At the r2SCAN meta-GGA level, a Ho₂NiSn₆(110) slab in Cmmm (top layer Sn, then Ni and, on the other side, top layer Sn, then Ho) shows an average surface formation energy of 0.88 J/m2 and an average of the principal surface stresses (mean of both faces, tension positive) of 1.3 N/m.